NiPd3Au3In2 in Cm, No. 8 was studied in HSE, where its volume of the unit cell (18 atoms) equals 295.3 Å³.

Y2ScMg in P4mm, No. 99 was studied in PET-OMat-S (machine-learned potential), where its volume of the unit cell (4 atoms) equals 112.2 Å³ and its volume per atom equals 28.05 Å³.

Within GGA-PBEsol, PtPd2NiGe4 in Pm, No. 6 is found to have a unit cell volume of 122.0 Å³ and a number of atoms in the cell of 8.

Within MACE-MPA-0 (machine-learned potential), MgZrRuRh in P-42m, No. 111 is found to have a volume of the unit cell (Z = 4) of 261.8 Å³.

ordered Y3ZnAl1.5In0.5 in I4mm, No. 107 was studied in SG4, where its volume of the conventional unit cell (24 atoms) equals 551.4 Å³.

Within r²SCAN, Ba2GaSn2 in C2/m, No. 12 is found to have a unit cell volume of 679.0 Å³, a number of formula units Z of 4 and a volume per atom of 33.95 Å³.

Pd2Cu9Au in P4/mmm, No. 123 was studied in r²SCAN, where its unit cell volume equals 151.1 Å³ and its number of formula units Z equals 1.

Within r²SCAN, W2NiBe2Si in C2/m is found to have a unit-cell volume (Z = 2) of 135.0 Å³ and a volume per atom of 11.25 Å³.